DFT results

LiCa$_3$SiS$_3$ (space group I-43m, no. 217) by r²SCAN => unit-cell volume 1417 Å³, number of atoms in the cell 64
W2NbIr (space group Ama2) by PET-OMAD-S (machine-learned potential) => volume of the conventional unit cell (Z = 4) 252.4 Å³
Y5ScSiSe3S2 (space group Cm) by PBEsol => volume of the unit cell 522.4 Å³, number of formula units Z 2
Ba2HfS4 (space group I4/mmm) by r²SCAN+rVV10 => volume of the conventional unit cell 381.6 Å³, number of atoms in the cell 14
VPtGa (space group I4mm, no. 107) by MACE-MPA-0 (machine-learned potential) => unit-cell volume 86.73 Å³, number of formula units Z 2
ordered In$_{0.5}$Ga$_{0.5}$F$_3$ (space group R-3, no. 148) by r²SCAN => unit cell volume (hexagonal axes) 311.6 Å³, number of atoms in the cell 24
LiAgTe (space group F-43m, no. 216) by MACE-MPA-0 (machine-learned potential) => conventional cell volume 291.5 Å³, number of formula units Z 4
MgPdSn (space group F-43m, no. 216) by PBEsol => unit cell volume (Z = 4) 246.8 Å³, volume per atom 20.57 Å³
SrPtO3 (space group R-3) by r²SCAN+D3(BJ) => unit cell volume (hexagonal axes, Z = 6) 418.1 Å³
KSnAsCl$_2$ (space group P-6m2, no. 187) by PET-OMat-S (machine-learned potential) => unit cell volume 168.3 Å³, number of formula units Z 1
vacancy-ordered double perovskite K$_2$TiCl$_6$ by PBEsol => cell volume V (Z = 4) 921.1 Å³, volume per atom 25.59 Å³
Ag$_2$In (space group P6$_3$/mmc, no. 194) by r²SCAN => unit-cell volume 114.6 Å³, number of atoms in the cell 6, volume per atom 19.10 Å³
KB$_3$O$_5$ (space group P2$_1$/c, no. 14) by HSEsol => volume of the conventional unit cell 1290 Å³, number of formula units Z 12
Ti5Ni3 (space group Im-3m) by HSE06 => unit cell volume (Z = 2) 223.2 Å³, volume per atom 13.95 Å³
Co$_7$In (space group Fm-3m, no. 225) by PBEsol => unit cell volume 368.2 Å³, number of atoms in the cell 32
Ba$_2$GaSbO$_6$ (space group Fm-3m, no. 225) by HSE06 => unit cell volume (Z = 4) 520.1 Å³
rocksalt SnTe by PBE => volume of the conventional unit cell 263.0 Å³, number of atoms in the cell 8
Hf$_3$N$_4$ (space group P2$_1$/m, no. 11) by r²SCAN => unit cell volume (14 atoms) 190.0 Å³, volume per atom 13.57 Å³
1T-TaS$_2$ by r²SCAN+rVV10 => unit-cell volume 58.44 Å³, number of atoms in the cell 3
CaPbZrTiO$_6$ (space group P2$_1$, no. 4) by r²SCANh => cell volume V 256.6 Å³, number of atoms in the cell 20
In$_5$GaN$_3$As$_3$ (space group P3m1, no. 156) by MACE-MPA-0 (machine-learned potential) => cell volume V 210.5 Å³, number of formula units Z 1
PON (space group Cc, no. 9) by r²SCAN => unit-cell volume 418.7 Å³, number of atoms in the cell 36
Co2Pt2Ni3 (space group C2/m) by PBEsol => volume of the unit cell (14 atoms) 166.2 Å³
Zr$_2$Nb$_2$Pt (space group I4/mmm, no. 139) by r²SCAN => volume of the unit cell 190.2 Å³, number of atoms in the cell 10, volume per atom 19.02 Å³